r²SCAN predicts that orthorhombic Pt2Ag5Au5 in Pmmm (+2% [010] uniaxial strain, lateral dimensions fixed) has a DOS within ~0.4 eV of EF of 0.344 states/eV per atom, an E_strain of 3.381 meV per atom and a stress along the uniaxial loading direction (positive for tension) of 3.261 GPa. r²SCAN+rVV10 predicts that triclinic CoSi2Bi in P-1 has an E_form of -0.27 eV per atom. rVV10 gives monoclinic MnIrO4 in C2/m a D_calc of 7.559 g/cm3, a ⟨dNN⟩ of 1.958 Å, an a of 10.03 Å, a unit cell dimension b of 3.046 Å, a unit cell dimension c of 5.221 Å and a ∠(a, c) of the conventional cell of 121.0 deg. HSE06 predicts that Pb on Al's site in amorphous LaAlO3 (remark: this method missed its lab check; a learned potential made the glass) has a σ of the vertical level E − EV over sites, q = +1 → 0 of 0.14 eV, a σ of the vertical level E − EV over sites, q = 0 → +1 of 0.24 eV, a σ of the vertical level E − EV over sites, q = 0 → -1 of 0.27 eV and a σ of the vertical level E − EV over sites, q = -1 → 0 of 0.14 eV.